{"compound": "rock-salt HfN", "space_group": "Fm-3m", "experiment": "heat capacity = 39.4 J/(mol K) (298.15 K)", "method": "PBEsol, harmonic, at constant volume", "harmonic Cv(298 K) from PBEsol [J/(mol K)]": 39.4}
{"compound": "rock-salt NiO", "experiment": "heat capacity = 44.31 J/(mol K) (298 K)", "method": "PBEsol, harmonic, at constant volume", "harmonic Cv(298 K) from PBEsol [J/(mol K)]": 42.4}
{"compound": "Re3Ni", "space_group": "Pm-3m", "system": "element: Ni", "method": "PBEsol, harmonic, at constant volume", "harmonic Cv(298 K) from PBEsol [J/(mol K)]": 94.8}
{"compound": "Ca5ZnO6", "space_group": "C2/m", "system": "element: Zn", "method": "PBEsol, harmonic, at constant volume", "harmonic Cv(298 K) from PBEsol [J/(mol K)]": 253}